DFT results

formula	symmetry	theory	DOS within ~0.4 eV of EF [states/eV per atom]	modulus of rigidity (Hill average) [GPa]	polycrystalline Young's modulus (Hill) [GPa]	second-order elastic constant C11 [GPa]	second-order elastic constant C12 [GPa]	second-order elastic constant C44 [GPa]
B2 ScCu	Pm-3m	PBEsol	0.805	43.43	113.5	141.7	76.21	52.48